[r²SCAN+rVV10] triclinic C10H9N3O2S2 in P-1: electron effective mass for density of states calculations = 5.8 m₀, effective density of states in the conduction band at 300 K = 3.5e+20 cm⁻³, spacing of the two lowest CBs = 0.07 eV, hole mass = 4.0 m₀, m_dh* = 5.5 m₀, N_V (300 K) = 3.2e+20 cm⁻³
[r²SCAN+rVV10] Rb2KAlP2 in Ibam: bulk elastic modulus = 22 GPa
[DFT-r2SCAN] diamond cubic Si, H interstitial (H_i): metastable E(+1/0) - E_VBM = 0.62 eV, metastable E(0/−1) - E_VBM = 0.50 eV
[r²SCAN+rVV10] single-layer SnS in contact with Fe(110) (remark: the sheet didn't stay whole): unrelaxed separation energy per unit area = 3.24 J/m2, interlayer distance = 2.41 angstrom, contact work function = 5.04 eV, VL shift on addition of the two-dimensional layer = -0.199 eV
[r²SCAN with HSE06 band edges] rhombohedral Sr2Zr7O16 in R-3, antisite Sr on the Zr sublattice (SrZr), Wyckoff site 18f, x = 0.0, y = 0.37, z = 0.89 (remark: further charges may be stable): free-to-bound emission linewidth at 300 K (electron capture in charge state -1) = 0.69 eV
[DFT-r2SCAN] hexagonal V6Zn2C in P-62m: orbital-resolved DOS at E_F for V 3d (eV⁻¹ per V atom) = 1.06, orbital-resolved DOS at E_F for Zn 3d (eV⁻¹ per Zn atom) = 0.038, orbital-resolved DOS at E_F for C 2p (eV⁻¹ per C atom) = 0.12
[r²SCAN with HSE06 band edges] MgPd2PtO6 in Cmmm, Pd vacancy, in equilibrium with the phases into which the crystal would decompose (remark: further charges may be stable): formation energy at the VBM for charge state -1 = 4.60 eV, formation energy at the VBM for charge state -2 = 4.67 eV, formation energy at the VBM for charge state -3 = 4.98 eV, formation energy at the VBM for charge state -4 = 5.43 eV
[DFT-r2SCAN] LaMn2Ir3 in P6/mmm: interband ε_2 at 0.5 eV = 70, interband ε_2 at 0.75 eV = 51, interband ε_2 at 1 eV = 50, interband ε_2 at 1.25 eV = 42, interband ε_2 at 1.5 eV = 36, interband ε_2 at 2 eV = 27
[DFT-r2SCAN] monoclinic LiY2IrO6 in P2_1/c: largest sphere-integrated spin magnetic moment = 0.80 μ_B, altermagnetic stabilisation energy, min E_other − min E_AM = -18 meV per magnetic atom
[DFT-r2SCAN] orthorhombic Mg8AgAu2 in Immm: ħω_p (intraband, unscreened) = 6.05 eV, minimum Drude plasma frequency over polarization directions = 5.59 eV, lowest bulk plasmon energy = 10.46 eV, −Re(ε)/Im(ε) at a wavelength of 633 nm = 0.48, solar absorptance of an opaque sample = 24 %, luminous transmittance of a 10 nm thick film = 19 %
[r²SCAN+rVV10] RbTaOBr2Cl2 in C2: b-axis hole effective mass = 0.64 m₀, hole mass along the a-axis = 2.6 m₀, hole effective mass m_h* normal to the (001) plane = 10 m₀
[PET-OMat-S (machine-learned potential)] monoclinic TaMo2CN2 in Cm: formation energy = -0.59 eV per atom
[PET-OMat-S (machine-learned potential)] orthorhombic ordered Hf0.5Ti1.5Ge in Fmm2: formation energy = -0.56 eV per atom
[DFT-r2SCAN] monoclinic Ni3PtSi4 in P2_1/m (remark: without LO-TO splitting): highest phonon wavenumber at q = 0 (without LO–TO splitting) = 432 1/cm
[DFT-r2SCAN] tetragonal Ta2MoCo in P4/mmm: density of states at the Fermi level = 0.54 per eV per atom
[DFT-r2SCAN] tetragonal MgCu5In2 in P4/mmm: CIELAB lightness L* = 77, CIE a* = -4, b* (CIELAB color) = -8, chroma C* = 9